Computed values

| compound | space group | theory | remark | result |
|---|---|---|---|---|
| intermetallic Sc3Ru2 | P63/m, No. 176 | DFT-r2SCAN | - | conventional cell volume (10 atoms) 197.0 Å³; volume per atom 19.70 Å³ |
| Zn2TeS | P-4m2, No. 115 | DFT (LDA) | - | conventional cell volume 89.49 Å³; number of formula units Z 1 |
| lithium calcium nickel hydride (LiCa4Ni3H12) | Im-3m, No. 229 | DFT-r2SCAN | - | conventional cell volume 353.6 Å³; number of atoms in the cell 40 |
| intermetallic MgPt4Ni4 | I4/mmm, No. 139 | DFT-r2SCAN | doubtful | conventional cell volume (Z = 2) 240.2 Å³ |
| thallium mercury plutonium oxide (Tl2HgPu3O12) | C2/m, No. 12 | DFT-r2SCAN | - | conventional cell volume 610.9 Å³; number of atoms in the cell 36 |
| lithium copper manganese telluride (LiCu2Mn5Te8) | P-4m2, No. 115 | DFT-r2SCAN | - | conventional cell volume (16 atoms) 470.1 Å³; volume per atom 29.38 Å³ |
| intermetallic Mg5Pt6Sn | Cmmm, No. 65 | DFT-r2SCAN | - | conventional cell volume 380.6 Å³; number of atoms in the cell 24; volume per atom 15.86 Å³ |
| intermetallic Zr2CuZn6 | P-3m1, No. 164 | r2SCAN+SOC | - | conventional cell volume 140.8 Å³; number of atoms in the cell 9 |
| intermetallic HfFeRhTl | F-43m, No. 216 | DFT-PBEsol | - | conventional cell volume 252.5 Å³; number of formula units Z 4 |
| LiI3O8 | P-4 | DFT-r2SCAN | - | conventional cell volume (Z = 2) 355.1 Å³ |
| Pt4Pd3NiSi8 | Pm | MACE-MPA-0 (machine-learned potential) | - | conventional cell volume (16 atoms) 235.0 Å³ |
| CoAuCu | P3m1 | MS-B86bl | - | conventional cell volume (3 atoms) 41.29 Å³; volume per atom 13.76 Å³ |